{"formula": "GeSiS3", "sg": "P21/c", "case": "at 300 K", "xc": "r²SCAN+rVV10", "ω at 50% κph accumulation (100 nm grains) [cm⁻¹]": 41, "ω at 90% κph accumulation (100 nm grains) [cm⁻¹]": 264}
{"formula": "In3Se4Tl", "sg": "I422", "xc": "r2SCAN meta-GGA", "theoretical density [g/cc]": 6.28, "E_compound − E_competing phases [meV/atom]": 58, "cohesive energy (E_coh) [eV per atom]": 3.04}
{"formula": "Mg2GaSbO6", "sg": "R3", "xc": "an optimally tuned hybrid (PBE-based, with a spin-orbit correction)", "min. direct gap minus Eg (optimally tuned hybrid DFT) [eV]": 0.14}
{"formula": "Mn2Ni3Pt3", "sg": "Pmmm", "xc": "r2SCAN meta-GGA", "Js [T]": 1.19, "P(EF) [%]": -10}